Calculated properties

Ag2Ga3 in P-3m1
functional: DFT-PBEsol
conventional cell volume (Z = 1): 91.41 Å³

Sb7Te in P3m1
functional: r2SCAN+rVV10
cell volume: 244.2 Å³
number of formula units Z: 1
volume per atom: 30.52 Å³

Mg2Cd5STe6 in Cm
functional: DFT-r2SCAN
unit cell volume (28 atoms): 927.9 Å³

NbMoC in P4/nmm
functional: DFT-r2SCAN
volume of the conventional unit cell: 78.13 Å³
number of formula units Z: 2

MoS2 in P63mc
functional: BEEF-vdW
conventional cell volume: 115.4 Å³
number of atoms in the cell: 6

TaWCN in Pmm2
functional: r2SCAN-L
unit-cell volume (4 atoms): 42.96 Å³

Sc2RuCu in Fm-3m
functional: DFT-PBEsol
cell volume V (Z = 4): 258.0 Å³
volume per atom: 16.13 Å³

AgIn2BiI6 in R3
functional: DFT-PBEsol
conventional cell volume (hexagonal axes, Z = 3): 1185 Å³

W2Ti2GeSi7 in P4mm
functional: DFT-PBEsol
conventional cell volume (12 atoms): 165.4 Å³
volume per atom: 13.78 Å³

K2PtH4 in I4/mmm
functional: PET-OMat-S (machine-learned potential)
unit cell volume: 262.3 Å³
number of atoms in the cell: 14
volume per atom: 18.73 Å³

Li4Ni3GaGe2 in R3m
functional: DFT-r2SCAN
cell volume (hexagonal axes, 30 atoms): 360.9 Å³

α-Na3SbS4
functional: DFT-r2SCAN
cell volume V (Z = 2): 373.3 Å³
volume per atom: 23.33 Å³

W4C3 in R-3m
functional: OFR2
cell volume (hexagonal axes, Z = 3): 237.9 Å³

GSO (Gd2SiO5)
functional: DFT-r2SCAN
unit cell volume: 414.4 Å³
number of atoms in the cell: 32

KCu3S2 in C2/m
functional: DFT-PBE
conventional cell volume (24 atoms): 440.2 Å³

Hf3Zr3GaSb2 in P-62m
functional: PET-OMAD-S (machine-learned potential)
unit cell volume (9 atoms): 189.0 Å³